Simulation summary

1. orthorhombic WMoO6 (Pmm2): vdW-DF2 unit cell volume 119.2 Å³, number of formula units Z 1, volume per atom 14.90 Å³
2. tetragonal Zr2Pd2Bi (P4/mbm): r2SCAN unit cell volume (Z = 2) 201.9 Å³
3. trigonal Sb5AlN3P3 (P3m1): HSE06 unit cell volume (Z = 1) 307.5 Å³
4. rhombohedral SrPb2Al3Ge3H3 (R3): PBEsol unit cell volume (hexagonal axes, Z = 3) 672.9 Å³, volume per atom 18.69 Å³
5. monoclinic SnWMoS6 (Cm): optB88-vdW unit cell volume (Z = 2) 362.4 Å³
6. triclinic MnVCl6 (P1): r²SCAN+U+rVV10 unit cell volume (Z = 1) 185.9 Å³
7. orthorhombic ordered Mg0.6Zn0.4O (Immm): PBE unit cell volume (20 atoms) 196.8 Å³, volume per atom 9.839 Å³
8. orthorhombic Mg3Sn5O8 (Cmm2): HSE06+D3 unit cell volume 560.2 Å³, number of atoms in the cell 32, volume per atom 17.50 Å³
9. cubic Cs4In3PuBr12 (Im-3m): r²SCAN+rVV10 unit cell volume (40 atoms) 1518 Å³, volume per atom 37.96 Å³
10. orthorhombic ZrV3B4 (Pmm2): PET-OMat-S (machine-learned potential) unit cell volume (8 atoms) 82.02 Å³
11. tetragonal BaYCrNiO5 (P4mm): PET-OMat-S (machine-learned potential) unit cell volume (Z = 1) 118.2 Å³, volume per atom 13.13 Å³
12. monoclinic PbSi3O8 (P2/m): PBEsol unit cell volume (12 atoms) 110.8 Å³, volume per atom 9.231 Å³
13. tetragonal PtAu2 (I4/mmm): PET-MAD-S 1.6 (machine-learned potential) unit cell volume (Z = 2) 101.4 Å³
14. zinc-blende ZnS (F-43m): MACE-MPA-0 (machine-learned potential) unit cell volume 161.7 Å³, number of atoms in the cell 8
15. orthorhombic ZrNbFe2P2 (Pmn21): MACE-MPA-0 (machine-learned potential) unit cell volume 160.6 Å³, number of atoms in the cell 12, volume per atom 13.38 Å³
16. rhombohedral PtPd3Si4 (R3): r2SCAN unit cell volume (hexagonal axes, 24 atoms) 348.0 Å³